Q: What does HSE06 give for Sc6PtAuIn4 (space group I4/mmm)?
A: The calculated band gap Eg is 0.00 eV.

Task: estimate the r2SCAN+rVV10 with HSE06 band edges result for CuInSe2(110) [I-42d] covered by DyCl3(010) [Cmcm] (remark: 4f levels left out).
Answer: valence band offset of the film with respect to the substrate -2.98 eV and conduction band offset of the film with respect to the substrate 1.06 eV

Task: estimate the r2SCAN+rVV10 result for C4H10CdN6OS2 (space group P2/c).
Answer: N 2p orbital occupancy per atom 3.9, normalized first moment of the occupied N 2p projected density of states about the VBM -5.01 eV, H 1s orbital occupancy per atom 0.5, normalized first moment of the occupied H 1s projected density of states about the VBM -7.99 eV, S 3p orbital occupancy per atom 4.5 and normalized first moment of the occupied S 3p projected density of states about the VBM -1.60 eV

Task: estimate the TASK result for Ba2CoCuN2 (space group Pmmm).
Answer: density of states N(E) averaged over approximately EF ± 0.4 eV 0.437 states/eV per atom and largest single-site spin moment (m_max) 1.642 Bohr magnetons

Q: What does HSE06 give for interstitial N in amorphous TeO2 (mean over sites) (remark: this method missed its lab check; a learned potential made the glass; only 1 of 6 sites gave a value)?
A: The vertical transition level (-1 → -2) relative to the valence band maximum is 4.05 eV and the vertical CTL (-1 → -2) depth from the CBM is -0.17 eV.

Task: estimate the r2SCAN result for TiFe4ZnSi2 (space group P4/mmm).
Answer: V/N 11.3 Å3/atom

Task: estimate the PBEsol result for BaCaCu2Zn2 (space group P-3m1) (using the BaCaAg2Zn2 cell parameters).
Answer: min. optical phonon freq. at Γ (imag. as negative) 44.21 cm-1

Q: What does r2SCAN give for NbBO4 (space group I-4)?
A: The B–O nearest-neighbor distance is 1.46 Å and the Nb–O nearest-neighbor distance is 1.83 Å.

Q: What does r2SCAN+rVV10 give for a film of SrHg(110) [Pm-3m] on CaSnO3(001) [Pnma] (remark: this method failed a lab check: work of separation)?
A: The work of interfacial separation is 1.94 J/m2.

Q: What does r2SCAN give for Ho3CuGeS7 (space group P63)?
A: The EFG Vzz (Cu) is 9.42 ×10²¹ V/m², the asymmetry parameter η of the Cu EFG tensor is 0.00, the Cu quadrupolar coupling constant CQ (absolute value) is 50.1 MHz, the highest NQR transition frequency for Cu is 25.0 MHz, the EFG Vzz (Ge) is -1.71 ×10²¹ V/m² and the asymmetry parameter η of the Ge EFG tensor is 0.00.

Task: estimate the r2SCAN+rVV10 result for Al as a dilute alloying solute in BaAs3 (space group C2/m) (remark: it replaces As; with a chemical potential of -0.2 eV for the replaced atom).
Answer: solution energy referenced to the solute's elemental chemical potential 0.18 eV

Q: What does r2SCAN give for crystalline MoW in contact with a-HfO2, with 2 interfacial O atoms per nm² (remark: a learned potential made the glass; this method failed its lab check)?
A: The effective work function (EWF) is 4.056 eV.

Task: estimate the r2SCAN result for CaMnPd6 (space group P4/mmm).
Answer: Mn–Pd nearest-neighbor distance 2.74 Å, shortest Pd–Pd bond length 2.74 Å and Ca–Pd nearest-neighbor distance 2.83 Å

Q: What does r2SCAN+rVV10 give for Ba3Zn (space group Cmcm)?
A: The number of electrons outside the atoms per formula unit is 0.08.

Task: estimate the r2SCAN with HSE06 band edges result for the Cl_O defect in Al4SiO8 (space group C2/m) (4i, frac. coords. 0.36 0 0.54, growth conditions minimizing the defect's E_form).
Answer: energy of defect formation with the Fermi level at the gap centre 2.02 eV

Task: estimate the r2SCAN result for HfRh2Al5 (space group I4/mmm).
Answer: unscreened free-carrier plasma energy ħω_p 3.68 eV, unscreened plasma energy (minimum over polarisation directions) 2.72 eV, lowest plasmon frequency 17.92 eV, solar absorptance of an opaque sample 46 %, luminous transmittance T_lum for a 10 nm thin film 22 % and bandwidth of hyperbolic dispersion 0.00 eV

Task: estimate the GAM result for ZnCrF6 (space group R-3) (+2.4% [0001] uniaxial strain).
Answer: min. optical phonon freq. at Γ (imag. as negative) 101.4 cm-1

Task: estimate the r2SCAN result for NaLi2BrI2 (space group I4/mmm) (remark: without LO-TO splitting).
Answer: maximum zone-center phonon frequency (no LO-TO splitting) 180 cm-1

Task: estimate the r2SCAN result for a (110)-oriented Pd5Ge surface (space group C2/m) (Pd termination above Pd and Ge).
Answer: electron work function 4.98 eV

Q: What does HSE06 give for CsLiCdO2 (space group C2/m)?
A: The calculated smallest valence-to-conduction band separation at the same k-point is 2.99 eV and the calculated energy gap including spin-orbit interaction is 2.90 eV.

Q: What does rev-vdW-DF2 give for α-ZrW2O8?
A: The formation energy is -2.58 eV per atom.

Task: estimate the r2SCAN+rVV10 result for C16H36Ag2N4O5 (space group C2).
Answer: O–H nearest-neighbor distance 0.98 Å, N–H nearest-neighbor distance 1.02 Å, C–H nearest-neighbor distance 1.09 Å, C–O nearest-neighbor distance 1.26 Å and Ag–N nearest-neighbor distance 2.17 Å

Task: estimate the r2SCAN result for CrNi5Pd2 (space group I4/mmm).
Answer: magnetization 0.66 T and Fermi-level spin polarization -2 %

Q: What does r2SCAN+U shifted to the HSE06 gap give for ZnFeP2O7 (space group P21/c)?
A: The refractive index n for 589 nm light polarised at 38° to the c axis is 1.71, the refractive index for 589 nm light polarised at an angle of 16° to the a-axis is 1.74 and the index of refraction along b at a wavelength of 589 nm is 1.74.

Task: estimate the r2SCAN+U result for Ag3MnF7 (space group Cm).
Answer: elastic stiffness constant C46 4.3 GPa

Q: What does r2SCAN give for the AlP(001)/Ca interface?
A: The interfacial energy γ is -1.77 J/m2.

Task: estimate the r2SCAN+rVV10 with HSE06 band edges result for Ru(0001) on ZnTiO3(10−14) (ilmenite structure).
Answer: Schottky barrier to the conduction band 1.59 eV

Task: estimate the revTPSS result for Mn2IrAg (space group P4/mmm).
Answer: crystal density 11.97 g/cm³ and total DOS at the Fermi energy 0.44 per eV per atom

Q: What does optPBE-vdW give for Ga2NAs (space group P-4m2) (remark: without LO-TO splitting)?
A: The maximum zone-center phonon frequency (no LO-TO splitting) is 483 cm-1.

Task: estimate the HSE06+SOC result for hole transport in ZrTe3 (space group P21/m).
Answer: Seebeck coefficient at 300 K and a carrier concentration of 1e+18 cm⁻³ -22 μV K⁻¹, Seebeck coefficient at 300 K and a carrier concentration of 1e+19 cm⁻³ -22 μV K⁻¹, Seebeck coefficient at 300 K and a carrier concentration of 1e+20 cm⁻³ -24 μV K⁻¹ and Seebeck coefficient at 300 K and a carrier concentration of 1e+21 cm⁻³ -39 μV K⁻¹

Task: estimate the r2SCAN result for MnPd5Au6 (space group Cmmm).
Answer: density of states at the Fermi energy 0.38 per eV per atom

Task: estimate the r2SCAN shifted to the HSE06 gap result for LaAgP4O12 (space group P21/c).
Answer: index of refraction along b at a wavelength of 589 nm 1.64, a-axis refractive index at 589 nm 1.65 and refractive index at 589 nm normal to the ab plane 1.67